First-principles data

Ba2ZrTiO6 (barium zirconium titanium oxide) (Amm2) by rigid-ion Morse (force field) (remark: doubtful) => volume of the unit cell 277.0 Å³, number of formula units Z 2
SrCaS2 (strontium calcium sulfide) (R-3m) by r2SCAN => conventional cell volume (hexagonal axes, 12 atoms) 303.5 Å³
Be2SnPbP4 (beryllium tin lead phosphide) (I-4) by PBEsol => cell volume V 319.5 Å³, number of formula units Z 2, volume per atom 19.97 Å³
orthorhombic Co2P by PET-OMat-S (machine-learned potential) => volume of the conventional unit cell 128.5 Å³, number of formula units Z 4